HSE06 gives HfNb5Pd4Al6 (Amm2) a unit-cell volume of 542.1 Å³ and a number of formula units Z of 2.
HSE06 predicts that HfPdZn2 (F-43m) has a unit-cell volume of 257.2 Å³, a number of atoms in the cell of 16 and a volume per atom of 16.08 Å³.